Computed values

[r²SCAN] V14MoIr in P4/mmm: C11 = 313 GPa, C12 = 143 GPa, C13 = 148 GPa, C33 = 304 GPa
[r²SCAN] Zn4ZrTiO8 in C2/m: C46 = 14.7 GPa
[r²SCAN] Hf2Cd in I4/mmm: C11 = 196 GPa, C12 = 24.2 GPa, C13 = 71.9 GPa, C33 = 122 GPa, C44 = 70.5 GPa, C66 = 19.7 GPa
[r2SCAN+rVV10] titanium trisulfide in Cmcm (remark: elastically unstable): C44 = 19.0 GPa, C55 = 31.4 GPa, C66 = -10.4 GPa
[r²SCAN] Ag4ZnPd3O8 in C2/m: C11 = 169 GPa, C12 = 92.7 GPa, C13 = 112 GPa, C23 = 120 GPa, C33 = 335 GPa
[r2SCAN+rVV10] SnSb3 in R-3m: C11 = 88.7 GPa, C12 = 26.6 GPa, C13 = 24.0 GPa, C33 = 30.3 GPa, C44 = 22.3 GPa, C14 = 12.0 GPa
[r²SCAN] NiAu6 in C2/m (remark: elastically unstable): C11 = 198 GPa, C12 = 106 GPa, C13 = 134 GPa, C22 = 194 GPa, C23 = 96.1 GPa, C33 = 205 GPa
[r2SCAN+rVV10 and r2SCAN] HgCdTe2 in P-4m2: C11 = 65.3 GPa, C12 = 26.2 GPa, C13 = 37.9 GPa, C33 = 53.0 GPa, C44 = 19.3 GPa, C66 = 7.7 GPa
[r²SCAN] La3ScS6 in Pnnm: C11 = 121 GPa, C12 = 56.2 GPa, C13 = 47.0 GPa, C22 = 110 GPa, C23 = 50.4 GPa, C33 = 143 GPa
[r2SCAN+U] CeAsO3 in P21/c: C44 = 44.4 GPa, C55 = 56.8 GPa, C66 = 48.2 GPa, C15 = 9.1 GPa, C25 = -5.6 GPa, C35 = 15.3 GPa
[r²SCAN] α-Sr2Cu(BO3)2: C44 = 51.2 GPa, C55 = 24.8 GPa, C66 = 19.4 GPa, C15 = 10.0 GPa, C25 = 9.7 GPa, C35 = 8.0 GPa
[r²SCAN] Pd3Pt3Ga2 in Pmmm: C44 = 81.1 GPa, C55 = 75.5 GPa, C66 = 69.8 GPa
[r²SCAN] Pd8In2Se in P4/mmm: C11 = 201 GPa, C12 = 127 GPa, C13 = 128 GPa, C33 = 200 GPa, C44 = 66.0 GPa, C66 = 61.4 GPa
[r2SCAN+rVV10] Ta2NbSe2S4 in Cm: C11 = 186 GPa, C12 = 55.2 GPa, C13 = 7.5 GPa, C22 = 187 GPa, C23 = 7.7 GPa, C33 = 45.7 GPa
[r²SCAN] cesium hydrogen selenate in P2_1/c: C11 = 36.2 GPa, C12 = 11.2 GPa, C13 = 9.7 GPa, C22 = 33.8 GPa, C23 = 12.3 GPa, C33 = 18.7 GPa
[r²SCAN] CrPd9Ga2 in P4/mmm: C11 = 210 GPa, C12 = 150 GPa, C13 = 158 GPa, C33 = 205 GPa, C44 = 79.2 GPa, C66 = 73.3 GPa